Calculations on monoclinic KH₂At (space group P2₁/m, no. 11) with r2SCAN+rVV10 yield a hull distance of 39 meV atom⁻¹, a mass per unit volume of 3.49 g/cm³ and an energy of formation including the spin-orbit interaction of -0.650 eV/atom. With r²SCAN, we obtain for monoclinic KThO₅As (space group C2/c, no. 15) a hull distance of 88 meV atom⁻¹, an energy of cohesion of 5.56 eV/atom, a mass per unit volume of 5.07 g/cm³ and an energy of formation including the spin-orbit interaction of -2.581 eV/atom. With r²SCAN, we obtain for tetragonal Os₄Sr₁₁O₂₄ (space group I4₁/a, no. 88) a hull distance of 0.0 meV atom⁻¹, an energy of cohesion of 5.49 eV/atom, a mass per unit volume of 6.39 g/cm³ and an energy of formation including the spin-orbit interaction of -2.405 eV/atom. Calculations on tetragonal AmLiF₄ (space group I4₁/a, no. 88) with r²SCAN yield a hull distance of 19 meV atom⁻¹, an energy of cohesion of 4.96 eV/atom, a mass per unit volume of 6.91 g/cm³ and an energy of formation including the spin-orbit interaction of -3.742 eV/atom. With r2SCAN+U, we obtain for monoclinic Cr₂Mn₃Ca₂Ba₇O₂₀ (space group C2/m, no. 12) a hull distance of 0.0 meV atom⁻¹ and a mass per unit volume of 5.36 g/cm³. With r2SCAN+rVV10, we obtain for BaSr3Te4 (space group Pm-3m) a hull distance of 20 meV atom⁻¹, an energy of cohesion of 4.30 eV/atom, a mass per unit volume of 4.88 g/cm³ and an energy of formation including the spin-orbit interaction of -2.031 eV/atom. Calculations on B2 calcium monotelluride with r2SCAN+rVV10 yield a hull distance of 348 meV atom⁻¹, an energy of cohesion of 3.94 eV/atom, a mass per unit volume of 4.70 g/cm³ and an energy of formation including the spin-orbit interaction of -1.571 eV/atom. In experiments on CaTe (B1, Fm-3m), the density is 4.33 g/cm³ and the formation enthalpy is -263.6 kJ/mol (298.15 K). In experiments on CaTe (Fm-3m), the cohesive energy is 662 kJ/mol (heats of formation). With r2SCAN+rVV10, we obtain for tetragonal lithium chlorite (space group P4₂/ncm, no. 138) a hull distance of 251 meV atom⁻¹, an energy of cohesion of 3.00 eV/atom and a mass per unit volume of 2.26 g/cm³.